DFT-r2SCAN run on La12ZnSn3 intermetallic (space group P4/mmm) finished: unit cell volume = 508.3 Å³, number of formula units Z = 1
DFT-PBEsol run on ScNi2Cu2Zn intermetallic (space group Cmmm) finished: unit cell volume = 159.1 Å³, number of atoms in the cell = 12, volume per atom = 13.26 Å³
DFT (LDA) run on magnesium zinc oxide (MgZn3O4) (space group P3m1) finished: unit cell volume = 91.62 Å³, number of formula units Z = 1
DFT-PBE run on calcium tantalum vanadium oxide (CaTaVO6) (space group F-43m) finished: unit cell volume (Z = 4) = 456.3 Å³, volume per atom = 12.68 Å³
PET-OMAD-S+D3(BJ) (machine-learned potential) run on lithium phosphide (Li3P) (space group P6/mmm) finished: unit cell volume (Z = 1) = 73.16 Å³, volume per atom = 18.29 Å³
DFT-r2SCAN run on MgHf4Rh5 intermetallic (space group P4/mmm) finished: unit cell volume = 168.4 Å³, number of formula units Z = 1, volume per atom = 16.84 Å³
DFT-r2SCAN run on zirconium molybdenum oxide (ZrMo2O6) (space group P21/c) finished: unit cell volume = 833.0 Å³, number of atoms in the cell = 72, volume per atom = 11.57 Å³
PET-OMat-S (machine-learned potential) run on ordered InSb0.625As0.375 (space group Pm) finished: unit cell volume = 541.4 Å³, number of atoms in the cell = 16